{"formula": "Pt2Ge", "sg": "P63/mmc, #194", "xc": "r²SCAN", "unit cell volume (6 atoms) [Å³]": 94.08, "volume per atom [Å³]": 15.68}
{"formula": "B-V2O5", "xc": "PBEsol", "unit-cell volume [Å³]": 285.5, "number of atoms in the cell": 28}
{"formula": "Cl", "sg": "I4/m, #87", "xc": "PBEsol+D3(BJ)", "unit cell volume [Å³]": 419.0, "number of atoms in the cell": 16}
{"formula": "Ti5N4", "sg": "R-3m, #166", "xc": "r²SCAN", "unit cell volume (hexagonal axes, Z = 3) [Å³]": 282.4}
{"formula": "C2H8ClN", "sg": "C2/m, #12", "xc": "rVV10", "conventional cell volume [Å³]": 439.7, "number of formula units Z": 4}
{"formula": "Sn3Bi2Se3Te3", "sg": "C2/m, #12", "xc": "r²SCAN", "unit-cell volume (Z = 2) [Å³]": 687.5}
{"formula": "Li3Fe3Ga2Se8", "sg": "P-4, #81", "xc": "r²SCAN", "unit cell volume [Å³]": 368.8, "number of formula units Z": 1}
{"formula": "BaRhZn2", "sg": "R-3m, #166", "xc": "r²SCAN", "unit cell volume (hexagonal axes, Z = 3) [Å³]": 281.7}
{"formula": "Hf3MoRu2", "sg": "P4/mmm", "xc": "SCAN", "unit cell volume (6 atoms) [Å³]": 101.0}
{"formula": "ZnGa2SiO6", "sg": "Cmcm, #63", "xc": "r²SCAN", "conventional cell volume (Z = 8) [Å³]": 803.2}
{"formula": "α-SnS", "sg": "Pnma", "xc": "PBE", "volume of the unit cell [Å³]": 204.3, "number of atoms in the cell": 8}
{"formula": "CaH2S2", "sg": "P-3m1", "xc": "rVV10", "volume of the conventional unit cell (5 atoms) [Å³]": 95.62}
{"formula": "Ca7MgZn8O16", "sg": "P1", "xc": "r2SCANh", "unit cell volume (32 atoms) [Å³]": 372.2}
{"formula": "Li2In2S3Se", "sg": "C2, #5", "xc": "HSE06", "unit cell volume [Å³]": 378.3, "number of atoms in the cell": 16, "volume per atom [Å³]": 23.64}
{"formula": "Cs4Cu3Ag", "sg": "Pmm2, #25", "xc": "HSEsol+SOC", "volume of the conventional unit cell (8 atoms) [Å³]": 315.9}
{"formula": "PtAgCu2", "sg": "P2/m, #10", "xc": "r²SCAN", "conventional cell volume (4 atoms) [Å³]": 56.18}